According to r2SCAN, VFeCoPt (Pmmm, No. 47) has a logarithmic volume derivative of the magnetic moment of 1.39 and a bulk modulus (K) of 184 GPa.